{"formula": "Sc3Pt5", "sg": "Cmmm", "xc": "DFT-r2SCAN", "interband ε2 (0.5 eV)": 75, "interband ε2 (0.75 eV)": 43, "interband ε2 (1 eV)": 34, "interband ε2 (1.25 eV)": 33, "interband ε2 (1.5 eV)": 26, "interband ε2 (2 eV)": 19}
{"formula": "Ru2P/Cd2SeTe(110)", "xc": "DFT-r2SCAN", "interface energy [J/m²]": 0.96}
{"formula": "Ba2 Ge2 Rh1 Ru1", "sg": "#115", "xc": "DFT-PBEsol", "formation energy [eV/atom]": -0.59}
{"formula": "F1 O5 P1 W1", "sg": "#2", "xc": "HSE06+D3", "calculated band gap [eV]": 4.76}
{"formula": "AgI(110) (F-43m) on top of InGaSb2(112) (P-4m2) [zincblende (110)], fit 2", "xc": "r2SCAN+rVV10", "remark": "not checked against measurements", "valence offset (film less substrate) [eV]": -0.91, "conduction offset (film less substrate) [eV]": 0.79}
{"formula": "Cu1 Mn1 Se2 Te1 Tl1", "sg": "#11", "xc": "DFT-r2SCAN", "field gradient Vzz (Mn) [×10²¹ V/m²]": -0.82, "field gradient's asymmetry (Mn)": 0.83, "quadrupole coupling size (Mn) [MHz]": 6.51, "highest NQR line (Mn) [MHz]": 1.77, "field gradient Vzz (Te) [×10²¹ V/m²]": -16.6, "field gradient's asymmetry (Te)": 0.33}
{"formula": "Ba3 O6 Ta1", "sg": "#12", "xc": "G0W0@r2SCAN", "narrowing of the bands at the Fermi level by G0W0 from r2SCAN [%]": -3, "occupied bandwidth by G0W0 from r2SCAN [eV]": 4.08, "quasiparticle weight Z at the Fermi level by G0W0 from r2SCAN": 0.454}
{"formula": "a-Hf0.8Zn0.2O1.8/GaN stack", "xc": "r2SCAN with hybrid band edges", "remark": "a learned potential made the glass; this method failed a lab check: barrier for electrons", "electron barrier [eV]": 1.799}